Calculated properties

crystal & symmetry & theory & unit-cell volume (12 atoms) [Å³] \\
\hline
Ge$_2$C & Imm2 & TM & 176.8 \\